Simulation summary

PBEsol+DMFT gives CuCoTi (I4mm) (under 2.5 GPa) an electronic heat capacity coefficient γ of 12.612 mJ/(mol K²). r²SCAN, quasi-harmonic to first order, at constant pressure, with the electrons' part, if any gives ZrY2N3 (I4/mmm) a heat capacity at constant pressure at 300 K by r2SCAN of 125.4 J/(mol K).